crystal & symmetry & method & result \\
\hline
Sr3AgAl3Ge2 & P-62m, no. 189 & r2SCAN & Sr-site V_zz 2.27 ×10²¹ V/m²; asymmetry parameter of the electric field gradient at Sr 0.01; absolute value of eQV_zz/h at the strontium nucleus 16.8 MHz; highest Sr NQR frequency 2.79 MHz; Ag-site V_zz -2.15 ×10²¹ V/m²; asymmetry parameter of the electric field gradient at Ag 0.00 \\
Ag2PdCl4 & Cmce & r2SCAN & Ag-site V_zz -4.38 ×10²¹ V/m²; asymmetry parameter of the electric field gradient at Ag 0.04 \\
SrMg2Pt2 & I4/mmm, no. 139 & r2SCAN & Sr-site V_zz 5.63 ×10²¹ V/m²; asymmetry parameter of the electric field gradient at Sr 0.00; absolute value of eQV_zz/h at the strontium nucleus 41.6 MHz; highest Sr NQR frequency 6.93 MHz; Mg-site V_zz 0.41 ×10²¹ V/m²; asymmetry parameter of the electric field gradient at Mg 0.00 \\
Te3Se & P4/mmm, no. 123 & r²SCAN+rVV10 & Se-site V_zz -0.68 ×10²¹ V/m²; asymmetry parameter of the electric field gradient at Se 0.00 \\
CoGaGe2 & Cmcm & r2SCAN & Co-site V_zz 0.90 ×10²¹ V/m²; asymmetry parameter of the electric field gradient at Co 0.72; absolute value of eQV_zz/h at the cobalt nucleus 9.14 MHz; highest Co NQR frequency 1.85 MHz; Ga-site V_zz 11.8 ×10²¹ V/m²; asymmetry parameter of the electric field gradient at Ga 0.74 \\
Ti2VZn & P4/mmm, no. 123 & r2SCAN & Ti-site V_zz -0.03 ×10²¹ V/m²; V-site V_zz 3.13 ×10²¹ V/m²; asymmetry parameter of the electric field gradient at V 0.00; absolute value of eQV_zz/h at the vanadium nucleus 3.93 MHz; highest V NQR frequency 0.843 MHz; Zn-site V_zz -1.52 ×10²¹ V/m² \\
Zr2Ti5Co2Rh & P4/mbm & r2SCAN & Zr-site V_zz -5.39 ×10²¹ V/m²; asymmetry parameter of the electric field gradient at Zr 0.11; absolute value of eQV_zz/h at the zirconium nucleus 22.9 MHz; highest Zr NQR frequency 6.86 MHz; Co-site V_zz 8.17 ×10²¹ V/m²; asymmetry parameter of the electric field gradient at Co 0.11 \\
Ba5Sn2Sb6 & Pbam, no. 55 & r²SCAN+rVV10 & Sn-site V_zz -4.50 ×10²¹ V/m²; asymmetry parameter of the electric field gradient at Sn 0.59 \\
CsCe2AgSe4 & Cmcm & r²SCAN+rVV10 & Cs-site V_zz -2.10 ×10²¹ V/m²; asymmetry parameter of the electric field gradient at Cs 0.13; absolute value of eQV_zz/h at the cesium nucleus 0.174 MHz; highest Cs NQR frequency 0.037 MHz; Ag-site V_zz -4.02 ×10²¹ V/m²; asymmetry parameter of the electric field gradient at Ag 0.28 \\
Ag2HgSiSe2S2 & C2, no. 5 & r2SCAN & Ag-site V_zz -7.11 ×10²¹ V/m²; asymmetry parameter of the electric field gradient at Ag 0.42; Si-site V_zz -1.04 ×10²¹ V/m²; asymmetry parameter of the electric field gradient at Si 0.57; Se-site V_zz -23.3 ×10²¹ V/m²; asymmetry parameter of the electric field gradient at Se 0.85 \\
Y4Mg3Mn2 & P2/m & r2SCAN & Mn-site V_zz 3.27 ×10²¹ V/m²; asymmetry parameter of the electric field gradient at Mn 0.81; absolute value of eQV_zz/h at the manganese nucleus 26.1 MHz; highest Mn NQR frequency 7.13 MHz \\
CaCuSiO4·H2O & P21/c & r²SCAN+U & Ca-site V_zz 1.33 ×10²¹ V/m²; asymmetry parameter of the electric field gradient at Ca 0.17; absolute value of eQV_zz/h at the calcium nucleus 1.31 MHz; highest Ca NQR frequency 0.281 MHz; Si-site V_zz 1.57 ×10²¹ V/m²; asymmetry parameter of the electric field gradient at Si 0.66 \\
Ce2HTe2F & P-6m2, no. 187 & r2SCAN & H-site V_zz -0.30 ×10²¹ V/m²; asymmetry parameter of the electric field gradient at H 0.01; absolute value of eQV_zz/h at the hydrogen nucleus 0.021 MHz; highest H NQR frequency 0.016 MHz; Te-site V_zz 8.00 ×10²¹ V/m²; asymmetry parameter of the electric field gradient at Te 0.00 \\
Ca3NiP4 & Immm, no. 71 & r2SCAN & Ni-site V_zz -9.20 ×10²¹ V/m²; asymmetry parameter of the electric field gradient at Ni 0.10; absolute value of eQV_zz/h at the nickel nucleus 36.0 MHz; highest Ni NQR frequency 18.0 MHz; P-site V_zz 9.36 ×10²¹ V/m²; asymmetry parameter of the electric field gradient at P 0.58 \\
Hf2FeAl & P4/mmm, no. 123 & r2SCAN & Al-site V_zz -0.89 ×10²¹ V/m²; asymmetry parameter of the electric field gradient at Al 0.00; absolute value of eQV_zz/h at the aluminum nucleus 3.14 MHz; highest Al NQR frequency 0.942 MHz \\
Ti3Pd & Pm-3n & r2SCAN & Ti-site V_zz 4.70 ×10²¹ V/m²; asymmetry parameter of the electric field gradient at Ti 0.00; absolute value of eQV_zz/h at the titanium nucleus 28.0 MHz; highest Ti NQR frequency 6.01 MHz; Pd-site V_zz 0.53 ×10²¹ V/m²; asymmetry parameter of the electric field gradient at Pd 0.14 \\
SrIrIn3Ga & Pmma & r2SCAN & Sr-site V_zz -4.25 ×10²¹ V/m²; asymmetry parameter of the electric field gradient at Sr 0.97; absolute value of eQV_zz/h at the strontium nucleus 31.4 MHz; highest Sr NQR frequency 4.81 MHz; Ga-site V_zz 7.57 ×10²¹ V/m²; asymmetry parameter of the electric field gradient at Ga 0.62 \\
Rb2TcBr2Cl4 & I4/mmm & r²SCAN+rVV10 & Rb-site V_zz 0.56 ×10²¹ V/m²; asymmetry parameter of the electric field gradient at Rb 0.00; absolute value of eQV_zz/h at the rubidium nucleus 1.80 MHz; highest Rb NQR frequency 0.901 MHz; Tc-site V_zz 2.49 ×10²¹ V/m²; asymmetry parameter of the electric field gradient at Tc 0.00 \\
C8H20Br2CoO6 & P-1 & r²SCAN+rVV10 & Co-site V_zz 10.2 ×10²¹ V/m²; asymmetry parameter of the electric field gradient at Co 0.28; absolute value of eQV_zz/h at the cobalt nucleus 103 MHz; highest Co NQR frequency 22.0 MHz; Br-site V_zz 12.8 ×10²¹ V/m²; asymmetry parameter of the electric field gradient at Br 0.55 \\
Pb3CdF8 & Pm-3m, no. 221 & r2SCAN & Pb-site V_zz 3.15 ×10²¹ V/m²; asymmetry parameter of the electric field gradient at Pb 0.00; Cd-site V_zz 0.00 ×10²¹ V/m²; F-site V_zz 2.42 ×10²¹ V/m²; asymmetry parameter of the electric field gradient at F 0.00 \\
YSc2In9 & P4/mmm & r2SCAN & Y-site V_zz 1.22 ×10²¹ V/m²; asymmetry parameter of the electric field gradient at Y 0.00; Sc-site V_zz -0.25 ×10²¹ V/m²; asymmetry parameter of the electric field gradient at Sc 0.00; absolute value of eQV_zz/h at the scandium nucleus 1.34 MHz; highest Sc NQR frequency 0.287 MHz \\
HfZr2TiN & P4/mmm, no. 123 & r2SCAN & Hf-site V_zz -34.4 ×10²¹ V/m²; asymmetry parameter of the electric field gradient at Hf 0.00; absolute value of eQV_zz/h at the hafnium nucleus 2805 MHz; highest Hf NQR frequency 601 MHz; Zr-site V_zz -12.4 ×10²¹ V/m²; asymmetry parameter of the electric field gradient at Zr 0.05 \\
Y2In3Ge & Pmm2, no. 25 & r2SCAN & Ge-site V_zz -9.82 ×10²¹ V/m²; asymmetry parameter of the electric field gradient at Ge 0.48; absolute value of eQV_zz/h at the germanium nucleus 46.6 MHz; highest Ge NQR frequency 7.61 MHz \\
C16H6O10V2 & I4122 & r²SCAN+rVV10 & V-site V_zz 2.43 ×10²¹ V/m²; asymmetry parameter of the electric field gradient at V 0.48; absolute value of eQV_zz/h at the vanadium nucleus 3.06 MHz; highest V NQR frequency 0.639 MHz \\